Cu₃ErPb₂Sr₂O₈ in P4/mmm, #123
functional: r2SCAN+U
max. spin moment in a sphere (excl. 4f moments): 0.59 μB

A-site-ordered perovskite Fe₄Cu₃TbO₁₂
functional: r2SCAN+U
max. spin moment in a sphere (excl. 4f moments): 3.90 μB
altermagnetic stabilisation energy, min E_other − min E_AM: -58 meV per magnetic atom